formula  functional  result
F-43m CdTe(111)A/Pnma SnSe(100) heterointerface, lattice match 2  r2SCAN+rVV10 with HSE06 band edges  VBO (CdTe relative to SnSe) -0.0932 eV; CBO (CdTe relative to SnSe) 0.215 eV
Fm-3m Al(111) on Cmcm ZrSi2(021)  r2SCAN+rVV10  work of interfacial separation 2.01 J/m²; shortest film–substrate distance 2.42 Å; Φ(Al) − Φ(ZrSi2) -0.801 eV